Simulation summary

At the r²SCAN level, LaZnPO (P4/nmm) (at 300 K) shows a v_median of heat carriers along the axis of largest κ of 1.9 km s⁻¹ and a κ-weighted median phonon lifetime for transport along the most conductive direction of 12 ps.
At the HSE level, RbPrSeS (R3m) (remark: 4f levels left out) shows a computed band-gap energy of 2.81 eV.
At the r²SCAN level, FLiNb₂O₆Yb (#119) shows a magnitude of e²qQ/h at the Nb site of 27.2 MHz, a highest nuclear quadrupole resonance frequency of niobium of 4.53 MHz, an EFG tensor eigenvalue Vzz for F of 2.96 ×10²¹ V/m² and an electric field gradient asymmetry η at the fluorine nucleus of 0.00.
At the r2SCAN+rVV10 level, La3SnN2 (Pmmn) shows a C44 of 19.1 GPa, a C55 of 47.0 GPa and a C66 of 33.3 GPa.
According to HISS, ordered GaSb₀.₂As₀.₈ (#82) has a CBM effective mass of 0.07 mₑ.
At the r2SCAN+SOC level, hole transport in CdNaO₄V (#63) shows a S at carrier concentration 1e+18 cm⁻³ and T = 600 K of 728 uV/K, a S at carrier concentration 1e+19 cm⁻³ and T = 600 K of 530 uV/K, a S at carrier concentration 1e+20 cm⁻³ and T = 600 K of 339 uV/K and a S at carrier concentration 1e+21 cm⁻³ and T = 600 K of 181 uV/K.
At the SevenNet-0 (machine-learned potential) level, Mg3Hg4Se2Te5 (R3m) shows a bulk modulus of 35 GPa.
At the r²SCAN level, NiSiV (#62) ((010) biaxial strain, ε = -3%) (remark: doubtful) shows a strain energy of 17.53 meV atom⁻¹.
According to r2SCAN shifted to the HSE06 gap, K₄O₇V₂ (#12) has a direct absorption onset at α = 1 μm⁻¹ of 5.12 eV, a computed absorption edge offset above Eg of 0.05 eV, a direct absorption onset at α = 10 μm⁻¹ of 5.30 eV, a direct absorption coefficient at 589 nm of 0.00 per μm and an ideal PCE at 0.5 μm absorber thickness (direct transitions only) of 0.0 %.
At the r2SCAN with HSE06 band edges level, the crystalline Nb₃Pt/a-Al₂O₃ interface, with 4.5 O/nm² at the interface (remark: a learned potential made the glass; doubtful) shows a Schottky barrier to the valence band of 3.952 eV.
At the r²SCAN level, AsBePSn (#9) (remark: signs depend on the cell's orientation) shows a piezoelectric strain constant d31 of -0.4 pC/N, a piezoelectric strain constant d32 of 0.4 pC/N, a piezoelectric strain constant d33 of 0.1 pC/N and a piezoelectric strain constant d35 of -0.2 pC/N.
According to r2SCAN+rVV10, the fluorite-type PrH₂(111)/cubic GaP(111)B interface has a shortest interatomic distance across the interface of 3.04 Å and an interface dipole barrier of -2.55 eV.
At the GGA-PBEsol level, NaMg2AlTe4 (I-42m) (at 1.5 GPa) (remark: without LO-TO splitting) shows a highest phonon wavenumber at q = 0 (without LO–TO splitting) of 331 cm^-1.
According to r²SCAN, Sc3Co2Pt (P4/mmm) has an unscreened plasma frequency of 5.15 eV, a √⟨v_F²⟩ of 7.12 ×10⁵ m/s, a ρλ of 13.9 ×10⁻¹⁶ Ω m², an ωp,min of 4.57 eV, a max. plasma freq. of 5.41 eV and a resistivity–mean free path product along the best axis of 12.6 ×10⁻¹⁶ Ω m².
At the r²SCAN level, GaMoTiV (#216) shows a Ti 3d contribution to N(EF) in states per eV per Ti atom of 0.73, a V 3d contribution to N(EF) in states per eV per V atom of 0.50, a Mo 4d contribution to N(EF) in states per eV per Mo atom of 0.23, a Ga 4s contribution to N(EF) in states per eV per Ga atom of 0.036 and a Ga 4p contribution to N(EF) in states per eV per Ga atom of 0.060.
According to r2SCAN+rVV10, Fm-3m Cu(111) on Fm-3m CaF2(111) has a shortest interatomic distance across the interface of 2.47 Å and an interface dipole barrier of 0.899 eV.
At the r2SCAN+rVV10 level, HfSe₄Sn (#10) shows an EFG tensor eigenvalue Vzz for Hf of 6.20 ×10²¹ V/m², an electric field gradient asymmetry η at the hafnium nucleus of 0.83, a magnitude of e²qQ/h at the Hf site of 505 MHz, a highest nuclear quadrupole resonance frequency of hafnium of 100 MHz, an EFG tensor eigenvalue Vzz for Sn of 6.69 ×10²¹ V/m² and an electric field gradient asymmetry η at the tin nucleus of 0.13.
According to r²SCAN, InRh₂Ta (#123) has a minimum rhodium–tantalum bond distance d_min of 2.74 Å and a minimum rhodium–indium bond distance d_min of 2.83 Å.
At the r²SCAN level, ordered In₀.₈Al₀.₁Ga₀.₁P₀.₆Sb₀.₄ (#5) shows a computed band-gap energy of 0.31 eV.
According to r2SCAN with HSE06 band edges, In incorporated on the Zn sublattice in OZn (growth conditions giving the lowest defect formation energy) (remark: further charges may be stable) has an E_form at the VBM (q = +1) of -1.91 eV.
According to r²SCAN, Cu2FeGeSe4 (I-42m) has a bulk modulus of 68 GPa.
According to r²SCAN, Cr₃Mg₂MnS₈ (#166) has a cell volume per atom of 19.0 Å³ per atom.
At the r2SCAN+SOC level, GaNi₁₂Sn₃ (#123) shows a spin-only magnetisation of 0.09 T.
According to HSE, F incorporated on the S sublattice in PtS₂ (#166) has a donor level (+1/0) above Ev of 1.00 eV, a donor level (+1/0) below Ec of 0.76 eV, an acceptor level (0/-1) above Ev of 1.64 eV and an acceptor level (0/-1) below Ec of 0.12 eV.
At the r2SCAN+SOC level, hole transport in MgO₄Se (#63) shows a S at carrier concentration 1e+18 cm⁻³ and T = 900 K of 822 uV/K, a S at carrier concentration 1e+19 cm⁻³ and T = 900 K of 624 uV/K, a S at carrier concentration 1e+20 cm⁻³ and T = 900 K of 426 uV/K and a S at carrier concentration 1e+21 cm⁻³ and T = 900 K of 233 uV/K.
At the r2SCAN+U level, the (110) surface of La2NiO3F2 (Cccm) (ending in half a plane of Ni over F) shows a shift of the outer Ni atoms toward the vacuum, relative to the slab midplane of -0.30 Å.
According to r2SCAN+rVV10, the β-Lu₂Si₂O₇(110)/rhombohedral Sr₃P₂O₈(0001) interface has a work per unit area to separate the interface into two free surfaces of 0.980 J m-2, a shortest interatomic distance across the interface of 2.33 Å and an interface dipole barrier of 3.96 eV.
At the r²SCAN level, NbV2 (P63/mmc) shows a heat of formation of -0.06 eV per atom.
According to r2SCAN+rVV10 with HSE06 band edges, N incorporated on the S sublattice in Ag₂S₂SnTe (#44) has an acceptor level (0/-1) above Ev of 0.54 eV and an acceptor level (0/-1) below Ec of 0.40 eV.
According to r2SCAN+rVV10, Ba₆Br₂ClN₃ (#12) has a conduction-band effective mass along b of 0.53 mₑ, an electron effective mass at 30° from [101] of 0.54 mₑ and an electron effective mass at 12° from [10−1] of 0.65 mₑ.
At the r²SCAN level, the 193Ir Mössbauer spectrum of SrIrAl4 (Cmcm) shows a chemical isomer shift of Ir relative to iridium metal of 1.27 mm/s.
At the r2SCAN+U level, olivine MgNiO₄Si shows a mean force-constant self-term for Mg of 188 N/m, a mean force-constant self-term for Ni of 181 N/m, a mean force-constant self-term for Si of 729 N/m and a mean force-constant self-term for O of 295 N/m.